{"formula": "ScRh4Ge2", "sg": "Pnma", "xc": "DFT (r2SCAN)", "minimum Rh–Ge interatomic distance [Å]": 2.37, "minimum Sc–Rh interatomic distance [Å]": 2.66}
{"formula": "CuAu6Zn8", "sg": "R-3", "xc": "DFT (r2SCAN)", "minimum Au–Zn interatomic distance [Å]": 2.55, "minimum Cu–Au interatomic distance [Å]": 2.63}
{"formula": "Y2CoPtSi4", "sg": "Amm2", "xc": "DFT (r2SCAN)", "minimum Co–Si interatomic distance [Å]": 2.22, "minimum Pt–Si interatomic distance [Å]": 2.36, "minimum Y–Si interatomic distance [Å]": 3.03}
{"formula": "Li4MnVW2O12", "sg": "P1", "xc": "r²SCAN+U", "minimum V–O interatomic distance [Å]": 1.68, "minimum W–O interatomic distance [Å]": 1.78, "minimum Mn–O interatomic distance [Å]": 1.91, "minimum Li–O interatomic distance [Å]": 1.97}
{"formula": "SrNi(SO4)2", "sg": "R-3", "xc": "r²SCAN+U", "minimum S–O interatomic distance [Å]": 1.48, "minimum Ni–O interatomic distance [Å]": 2.07, "minimum Sr–O interatomic distance [Å]": 2.78}
{"formula": "Sc3MgHf", "sg": "P2_1/m", "xc": "DFT (r2SCAN)", "minimum Sc–Hf interatomic distance [Å]": 3.12, "minimum Sc–Mg interatomic distance [Å]": 3.18}
{"formula": "SrTe3", "sg": "P-42_1m", "xc": "r²SCAN+rVV10", "NN Te–Te separation [Å]": 2.82, "minimum Sr–Te interatomic distance [Å]": 3.52}
{"formula": "Cs3RbCu2F9", "sg": "P-3m1", "xc": "DFT (r2SCAN)", "minimum Cu–F interatomic distance [Å]": 1.91, "minimum Rb–F interatomic distance [Å]": 2.64, "minimum Cs–F interatomic distance [Å]": 3.00}